r2SCAN+rVV10 predicts that Nb2O10TiU (Fddd, #70) has a unit cell volume (112 atoms) of 1499 Å³ and a volume per atom of 13.38 Å³.
MACE-MPA-0 (machine-learned potential) gives Ni3PtSi4 (R3, #146) a unit cell volume (hexagonal axes, 24 atoms) of 290.4 Å³.
MACE-MPA-0 (machine-learned potential) gives CrMoN2 (Pmm2, #25) a volume of the conventional unit cell (Z = 1) of 36.39 Å³ and a volume per atom of 9.098 Å³.
HSE06 hybrid DFT predicts that BaSrPtGe (R3m) has a volume of the conventional unit cell (hexagonal axes, 12 atoms) of 444.3 Å³.
DFT (PBEsol) predicts that Si-I has a unit-cell volume of 163.2 Å³ and a number of atoms in the cell of 8.
r2SCAN+SOC gives LaPt2Sc (Amm2, #38) a unit cell volume (Z = 2) of 175.5 Å³.
mBEEF gives BaGeSnZn2 (Imm2, #44) a cell volume of 240.9 Å³ and a number of formula units Z of 2.
PET-OMat-S (machine-learned potential) predicts that Al2Te3 (I41md, #109) has a unit-cell volume (Z = 4) of 738.6 Å³ and a volume per atom of 36.93 Å³.
BEEF-vdW predicts that AgC2Cu2LiY4 (I4/mmm, #139) has a unit cell volume of 386.4 Å³, a number of atoms in the cell of 20 and a volume per atom of 19.32 Å³.
r2SCAN+rVV10 predicts that InS (C2/m) has a unit-cell volume (8 atoms) of 211.6 Å³.
PBE+D3(BJ) gives Bi2Te3-type In2Te3 a unit cell volume (hexagonal axes, Z = 3) of 449.7 Å³.
GFN1-xTB (tight binding) gives MoS4W (P-6m2, #187) (remark: doubtful: it relaxed to a cell whose proportions differ from the given one's by over 8%) a volume of the conventional unit cell of 103.8 Å³ and a number of formula units Z of 1.
PET-OMat-S (machine-learned potential) predicts that Al3Cd5 (F222, #22) has a volume of the unit cell of 659.5 Å³ and a number of formula units Z of 4.
r2SCAN meta-GGA gives AgIrScZr (F-43m, #216) a unit cell volume (Z = 4) of 294.9 Å³ and a volume per atom of 18.43 Å³.
r2SCAN+U gives Cl2Cu2O4Sr3 (I4/mmm, #139) a cell volume of 352.9 Å³, a number of atoms in the cell of 22 and a volume per atom of 16.04 Å³.
HSE03 predicts that NbPb2TaY2 (P-4m2, #115) has a conventional cell volume of 146.2 Å³ and a number of formula units Z of 1.
r2SCAN meta-GGA predicts that Ni7Sb2 (C2/m, #12) has a conventional cell volume of 221.6 Å³ and a number of atoms in the cell of 18.
r2SCAN meta-GGA gives Lu3TaNb2O12 (C2/c) a unit cell volume (Z = 4) of 853.2 Å³.
PET-OMAD-S (machine-learned potential) predicts that AgCNO (R3m, #160) has a volume of the unit cell (hexagonal axes, 12 atoms) of 174.5 Å³.
r2SCAN meta-GGA gives AgMg2Nd (Fm-3m, #225) a volume of the conventional unit cell of 363.0 Å³, a number of formula units Z of 4 and a volume per atom of 22.69 Å³.
TPSS gives rock-salt CdS (Fm-3m) a cell volume V (8 atoms) of 164.8 Å³.
rev-vdW-DF2 gives B3In2N3P2 (R3m, #160) a unit-cell volume (hexagonal axes, 30 atoms) of 358.4 Å³.
r2SCAN meta-GGA predicts that Al7As14Ga8Ge2Si (Fmm2, #42) has a cell volume V of 2915 Å³ and a number of atoms in the cell of 128.
r2SCAN+SOC predicts that BeHg3Te4 (I-42m, #121) has a cell volume V (16 atoms) of 502.4 Å³.